Crystal	Space group	Theory	Result
IST	No. 71	HISS+SOC	conventional cell volume (Z = 2) 346.0 Å³
Ti4SiN2S	P-6m2	r²SCAN	conventional cell volume (8 atoms) 98.24 Å³
SnIn₃Te₃I₂	No. 156	r2SCAN+rVV10	conventional cell volume (18 atoms) 672.8 Å³
GaCuSeTe	No. 123	PBE+D4	conventional cell volume 80.03 Å³; number of atoms in the cell 4
AuReP₄	No. 12	r²SCAN	conventional cell volume (24 atoms) 411.6 Å³; volume per atom 17.15 Å³
Sr₂CsBr₅	No. 140	r2SCAN+rVV10	conventional cell volume (32 atoms) 1081 Å³
ScHf4Zr3N8	R-3m	r²SCAN	conventional cell volume (hexagonal axes, Z = 3) 563.5 Å³
Cd5S3Te2	I-4m2	GGA-PBEsol	conventional cell volume 563.5 Å³; number of formula units Z 2
defect chalcopyrite cadmium thiogallate	-	LDA	conventional cell volume 297.1 Å³; number of formula units Z 2; volume per atom 21.22 Å³
ordered InAl₀.₅Ga₀.₅Se₃	No. 187	SevenNet-0 (machine-learned potential)	conventional cell volume (10 atoms) 254.2 Å³
Cd₂SeS	No. 65	r2SCAN+D4	conventional cell volume 449.4 Å³; number of formula units Z 4
PtY₄S₂	No. 63	r2SCAN+rVV10	conventional cell volume (28 atoms) 659.7 Å³